{"compound": "O4 Sn1 V1", "space_group": "I41md, No. 109", "system": "start: HSE06", "method": "spin-polarised G0W0@HSE06 (with r²SCAN+U's spin-orbit coupling added)", "E_g (HSE06+G0W0+SOC) [eV]": 2.83, "CBM spin splitting (G0W0+SOC, HSE06 starting point) [eV]": 0.00, "energy of the lowest unoccupied d state above the CBM (G0W0 on HSE06, with SOC) [eV]": 0.00}